| formula | symmetry | method | remark | result |
|---|---|---|---|---|
| TcSn2 | I4/mcm | PBE | - | total spin moment per formula unit 0.00 μB |
| ZrNbP | Pnma | r2SCAN | - | total magnetization 0.00 μB per formula unit |
| SnCa2GeN4 | Pmn21, orthorhombic | r2SCAN | - | magnetic moment 0.00 μB/formula unit |
| Pt2La5Si2 | Cmce, orthorhombic | r2SCAN | - | total spin moment per formula unit 0.51 μB |
| CsBiP2O7 | Cm | r2SCAN | - | net magnetic moment 0.00 μB/formula unit |
| Ga4YN5 | Pmn21, orthorhombic | r2SCAN | - | magnetic moment 0.00 μB/formula unit |
| OH2ICl | Cm, monoclinic | r2SCAN+D4 | - | magnetic moment 0.00 μB per formula unit |
| IrTaSe4 | Pmn21, orthorhombic | r2SCAN+rVV10 | - | total magnetic moment 0.00 μB/formula unit |
| CrTeBr | R3m, rhombohedral | LDA | another spin order may be lower | magnetic moment 3.0 μB/formula unit |
| Co4Cu | Immm | LDA | another spin order may be lower | magnetic moment 6.26 μB per formula unit |
| OsMgLu2 | P4/mmm, tetragonal | PBEsol | - | magnetic moment 0.00 μB per formula unit |
| Sr3Ge2 | P4/mbm, tetragonal | r2SCAN | the magnetic order is undecided | total spin moment 0.2 μB/formula unit |